monoclinic C13H13NO2 (space group Cc) by r2SCAN+rVV10 => energy above hull (E_hull) 212 meV/atom, cohesive energy 4.99 eV per atom, ρ 1.48 g/cc